Calculated properties

According to LDA, La1 Ru1 Si3 [I4mm] has a unit cell volume (10 atoms) of 174.0 Å³.
At the rev-vdW-DF2 level, Nb5 S2 [I4/mmm] shows a unit cell volume (14 atoms) of 237.9 Å³.
According to r2SCAN+rVV10, Hg3InGa2Te3I3 [P31m] has a unit cell volume (Z = 1) of 411.2 Å³.
At the r²SCAN level, Ru4ZnSi3 [Im-3m] shows a unit cell volume of 200.2 Å³ and a number of atoms in the cell of 16.
At the r2SCAN-L level, ilmenite-type zinc metasilicate shows a unit cell volume (hexagonal axes, 30 atoms) of 272.6 Å³.
At the LDA level, zinc blende cadmium telluride [F-43m] shows a unit cell volume of 259.9 Å³ and a number of formula units Z of 4.
At the GGA-PBE level, Ac2Se [P4/nmm] shows a unit cell volume (6 atoms) of 228.8 Å³.
At the Stillinger-Weber (force field) level, Cd4HgSe5 [I-4] shows a unit cell volume of 555.5 Å³ and a number of formula units Z of 2.